First-principles data

NiAs-type vanadium phosphide by r2SCAN → mean spins with what they induce (V) 1.15 μB
triclinic B1 Cs1 O8 P2 Zn1 (P-1), at T = 300 K by r2SCAN → cubic forces at classical thermal displacements percent of harmonic 13